Computed values

Calculations on Ba₃IrN₃ (P6₃/m, no. 176) with PBEsol, from the Fermi surface yield an average Drude plasma frequency of 2.14 eV.
Calculations on MnSb2 (I4/mcm) with PBE yield a net spin moment of 0.00 Bohr magnetons per atom.